Simulation summary

Within r2SCAN+U, Rb4K2Fe2O5 in C2/m is found to have a bulk/shear modulus ratio of 2.65, a longitudinal wave velocity of 3.87 km s⁻¹, a transverse sound velocity of 1.94 km s⁻¹, a mean sound speed of 2.17 km s⁻¹, a TD of 233 K and a minimum phonon thermal conductivity of 0.56 W m⁻¹ K⁻¹.

Within r2SCAN meta-GGA, SnV4O12 in C2 (remark: signs depend on the cell's orientation) is found to have an ionic contribution to the Pockels coefficient r22 of 0.95 pm/V, an ionic contribution to the Pockels coefficient r43 of 1.82 pm/V, an ionic contribution to the Pockels coefficient r32 of 1.17 pm/V, an ionic contribution to the Pockels coefficient r61 of 0.69 pm/V, an ionic contribution to the Pockels coefficient r63 of -1.08 pm/V and an ionic contribution to the Pockels coefficient r12 of 0.09 pm/V.

Cs2PtO2 in I4/mmm was studied in HSE06 hybrid DFT, where its calculated smallest direct band-gap energy Eg,dir equals 2.94 eV.

potassium hexaboride in Pm-3m was studied in r2SCAN meta-GGA, where its average partial charge on potassium by Bader partitioning equals 0.79 e and its average partial charge on boron by Bader partitioning equals -0.13 e.

CuAu2AsSe4 in I-42m was studied in MACE-MPA-0 (machine-learned potential), where its lowest optical phonon frequency at Γ (imaginary shown as negative) equals 21.68 1/cm.

Within r2SCAN+U+rVV10, LiTl2VBr6 in P-1 is found to have a main component Vzz of the EFG tensor at Li of -0.047 ×10²¹ V/m², an asymmetry parameter η of the Li EFG tensor of 0.38, a magnitude of CQ(Li) of 0.046 MHz, a highest pure quadrupole resonance frequency of lithium of 0.023 MHz, a main component Vzz of the EFG tensor at Tl of 3.95 ×10²¹ V/m² and an asymmetry parameter η of the Tl EFG tensor of 0.81.

Within r2SCAN meta-GGA, Sr7Ru6O21 in R3 is found to have a magnetic polarization J of 0.11 T and a spin polarization at the Fermi level of -100 %.

Within r2SCAN meta-GGA, Nb4VSn2 in R-3m is found to have a local magnetic moment on V of 1.61 Bohr magnetons.

Co2NiIn3 in P4/mmm was studied in PBEsol+DMFT, where its maximum long-time d-shell magnetic moment in the paramagnetic phase equals 0.425 Bohr magnetons, its highest instantaneous on-site magnetic moment of the d electrons equals 1.415 Bohr magnetons and its mass enhancement factor equals 1.770.

Within DFT (PBEsol), Ca4Mn4Sn3Ge in I4mm (remark: not the ground state) is found to have a net magnetic moment μ of 1.16 μB per atom.

Within PET-OMat-S (machine-learned potential), Na2Au2Se3S in Amm2 is found to have a lowest optical phonon frequency at Γ (imaginary shown as negative) of -32.31 1/cm.

C14H15BrINO2 in P-1 was studied in r2SCAN+rVV10, where its C 2p orbital occupancy per atom equals 2.8, its VBM-referenced center of mass of the occupied C 2p partial DOS equals -5.44 eV, its H 1s orbital occupancy per atom equals 0.7, its VBM-referenced center of mass of the occupied H 1s partial DOS equals -5.95 eV, its O 2p orbital occupancy per atom equals 4.5 and its VBM-referenced center of mass of the occupied O 2p partial DOS equals -4.45 eV.

Rb2LiLuCl6 in Fm-3m was studied in r2SCAN+rVV10, where its average partial charge on rubidium by Bader partitioning equals 0.89 e, its average partial charge on lithium by Bader partitioning equals 0.92 e, its average partial charge on lutetium by Bader partitioning equals 2.12 e and its average partial charge on chlorine by Bader partitioning equals -0.80 e.

N-type carriers in BaCuScS3 in Cmcm was studied in HSE06+SOC, where its absolute Seebeck coefficient S(T = 300 K) at doping level N = 1e+18 cm⁻³ equals -443 uV/K, its absolute Seebeck coefficient S(T = 300 K) at doping level N = 1e+19 cm⁻³ equals -250 uV/K, its absolute Seebeck coefficient S(T = 300 K) at doping level N = 1e+20 cm⁻³ equals -91 uV/K and its absolute Seebeck coefficient S(T = 300 K) at doping level N = 1e+21 cm⁻³ equals -23 uV/K.

CeCuIn in P-62m was studied in r2SCAN meta-GGA, where its Ce 5d orbital occupancy per atom equals 2.3, its occupied Ce 5d band centre relative to EF equals -2.00 eV, its Ce 4f orbital occupancy per atom equals 1.2, its occupied Ce 4f band centre relative to EF equals -0.29 eV, its Cu 3d orbital occupancy per atom equals 9.7 and its occupied Cu 3d band centre relative to EF equals -3.22 eV.

Within r2SCAN+rVV10, K2LiInBi2 in Ibam is found to have a √⟨u²⟩ per Cartesian component for K at 298 K of 0.161 angstrom, a √⟨u²⟩ per Cartesian component for Li at 298 K of 0.167 angstrom, a √⟨u²⟩ per Cartesian component for In at 298 K of 0.129 angstrom and a √⟨u²⟩ per Cartesian component for Bi at 298 K of 0.131 angstrom.

Within r2SCAN meta-GGA, Mn2Co21B6 in Fm-3m is found to have a main component Vzz of the EFG tensor at Mn of 0.00 ×10²¹ V/m², a main component Vzz of the EFG tensor at B of 0.30 ×10²¹ V/m², an asymmetry parameter η of the B EFG tensor of 0.00, a magnitude of CQ(B) of 0.293 MHz and a highest pure quadrupole resonance frequency of boron of 0.146 MHz.

C16 Zr2Ni in I4/mcm (uniaxial strain ∥ [110]: +1.5%) was studied in DFT (PBEsol), where its DOS within ~0.2 eV of EF equals 1.030 states/eV per atom, its strain energy Es equals 0.430 meV/atom and its tension-positive uniaxial stress equals 0.591 GPa.

Lu5TlWO12 in P1 was studied in DFT (PBEsol), where its lowest optical phonon frequency at Γ (imaginary shown as negative) equals 67.68 1/cm, its one-third of the trace of the high-frequency dielectric tensor equals 5.104 and its static refractive index n(0) averaged over directions equals 2.259.

Ni7Ir in Fm-3m was studied in r2SCAN meta-GGA, where its bare intraband plasma frequency ħω_p equals 5.38 eV, its negative of the ratio of the real to the imaginary part of the permittivity at 633 nm equals 0.46, its percentage of solar radiation absorbed by an opaque slab equals 27 %, its visible light transmittance of a 10 nm film equals 15 % and its average interband ε₂ between 800 and 2500 nm equals 53.

Within HSE06 hybrid DFT, C15H12Cl2O2 in P-1 is found to have a calculated smallest direct band-gap energy Eg,dir of 4.73 eV and a calculated electronic band gap Eg with SOC included of 4.69 eV.

Y2Ni3B6 in Cmmm was studied in r2SCAN meta-GGA, where its bare intraband plasma frequency ħω_p equals 3.26 eV, its smallest principal Drude plasma energy ħω_p equals 2.73 eV, its lowest plasmon energy equals 18.21 eV, its negative of the ratio of the real to the imaginary part of the permittivity at 633 nm equals 0.26, its percentage of solar radiation absorbed by an opaque slab equals 43 % and its visible light transmittance of a 10 nm film equals 29 %.

Within r2SCAN+SOC, free holes in rubidium tetraperoxotantalate in I-42m (remark: The holes are so heavy that they may hop rather than move in bands, which the calculation assumes) is found to have an absolute Seebeck coefficient S(T = 600 K) at doping level N = 1e+18 cm⁻³ of 798 uV/K, an absolute Seebeck coefficient S(T = 600 K) at doping level N = 1e+19 cm⁻³ of 600 uV/K, an absolute Seebeck coefficient S(T = 600 K) at doping level N = 1e+20 cm⁻³ of 402 uV/K and an absolute Seebeck coefficient S(T = 600 K) at doping level N = 1e+21 cm⁻³ of 202 uV/K.

Sr2AsCl in R-3m (ε_biax = +3% in the (0001) plane, all other strains zero) was studied in r2SCAN meta-GGA, where its strain energy Es equals 14.27 meV/atom and its average in-plane stress (tensile positive) equals 2.292 GPa.

Within r2SCAN meta-GGA, NiAu4Cu2 in I4/mmm is found to have a volume of 15.8 Å^3/atom.

Within HSE06 hybrid DFT, Zn4Sn3SiP8 in C2 (ε_biax = +2.4% in the (001) plane) is found to have a calculated band-gap energy of 1.69 eV.

Within HSE06+D3, ilmenite CdSnO3 in R-3 is found to have a net magnetic moment μ of 0.00 μB per atom.

CdBeS2 in Pna2_1 was studied in r2SCAN meta-GGA, where its net magnetic moment μ equals 0.00 μB per atom.

Zn4AsPI2 in I-4 was studied in HSE06 hybrid DFT, where its calculated band-gap energy equals 2.59 eV.

N_O in silver zinc phosphate in P2_1 (site at 0.23 0.17 0.68, multiplicity 2, Wyckoff letter a) was studied in r2SCAN with HSE06 band edges (remark: further charges may be stable), where its N_unpaired (q = 0) equals 1 and its N_unpaired (q = -1) equals 0.00.

La4AgTe2Se in P2/m was studied in r2SCAN+rVV10, where its bulk modulus B0 equals 60 GPa.

Sr2In in I4/mmm was studied in optB88-vdW, where its lowest optical phonon frequency at Γ (imaginary shown as negative) equals 73.77 1/cm.